{"compound": "MgBa₃Si₂O₈", "space_group": "P3̄, No. 147", "method": "r2SCAN meta-GGA", "total magnetic moment per formula unit [μB]": 0.00}
{"compound": "BaPd2SbF", "space_group": "P4/nmm", "method": "r²SCAN+rVV10", "magnetic moment [μB per formula unit]": 0.00}
{"compound": "Ru₇Sc₄Si₆", "space_group": "Im3̄m, No. 229", "method": "r2SCAN meta-GGA", "total magnetic moment [μB/formula unit]": 0.00}
{"compound": "Al₅Ag₂Mn₉", "space_group": "P4/mmm, No. 123", "method": "r2SCAN meta-GGA", "remark": "the magnetic order is undecided", "magnetic moment per formula unit [μB]": 0.00}
{"compound": "AlFeNaH₆", "space_group": "P312, No. 149", "method": "r2SCAN meta-GGA", "magnetic moment per formula unit [μB]": 0.00}
{"compound": "Sr3In2O6", "space_group": "I4/mmm", "method": "HSE06 hybrid DFT", "net moment [μB/formula unit]": 0.00}
{"compound": "TaVB4", "space_group": "P6/mmm", "method": "r2SCAN meta-GGA", "total magnetic moment per formula unit [μB]": 0.00}
{"compound": "Cd₄Se₃S", "space_group": "Pmm2, No. 25", "method": "r²SCAN+rVV10", "total magnetic moment [μB per formula unit]": 0.00}
{"compound": "RuCu₂Ba₂O₆", "space_group": "C2/m, No. 12", "method": "r2SCAN meta-GGA", "magnetic moment [μB per formula unit]": 0.00}
{"compound": "Ti₅Cr₅La₈Ca₂O₃₀", "space_group": "P1̄, No. 2", "method": "r²SCAN+U", "magnetic moment [μB per formula unit]": 0.00}
{"compound": "Fe₃NiO₅F", "space_group": "C2, No. 5", "method": "r²SCAN+U", "total spin moment [μB/formula unit]": 0.00}
{"compound": "BiAgO₂", "space_group": "C2/c, No. 15", "method": "HSE06 hybrid DFT", "magnetic moment [μB/formula unit]": 0.00}